Calculated properties

According to r²SCAN+D4, AuS$_2$I (#2) has a conventional cell volume (12 atoms) of 334.8 Å³.
According to DFT-r2SCAN, quadruple perovskite BiCu$_3$Mn$_4$O$_{12}$ has a conventional cell volume of 385.2 Å³ and a number of atoms in the cell of 40.
At the optB88-vdW level, Ca$_4$AgZn (#123) shows a conventional cell volume of 181.6 Å³, a number of atoms in the cell of 6 and a volume per atom of 30.26 Å³.
According to MS1, SrPd2SiP (I4mm) has a conventional cell volume (10 atoms) of 179.0 Å³ and a volume per atom of 17.90 Å³.